Calculations on GaCoRuTa (space group F4̄3m) with PBEsol+SOC (remark: other calculations of this phase find no net moment) yield a magnetic moment of 0.95 μB/formula unit. With SCAN, we obtain for MoHf₃Si₄ (space group Pm) (remark: another spin order may be lower) a magnetic moment of 0.78 μB/formula unit.